First-principles data

- monoclinic Gd5V2O12 (space group No. 5): r2SCAN+U electrons per atom (filled shells, O 2p) 4.9, band centre from the valence band top (filled shells, O 2p) -3.07 eV
- SrMgNi(PO4)2 (space group P-1): r2SCAN+U electrons per atom (filled shells, Ni 3d) 8.2, band centre from the valence band top (filled shells, Ni 3d) -2.35 eV, electrons per atom (filled shells, P 3p) 1.0, band centre from the valence band top (filled shells, P 3p) -5.26 eV, electrons per atom (filled shells, O 2p) 5.1, band centre from the valence band top (filled shells, O 2p) -3.01 eV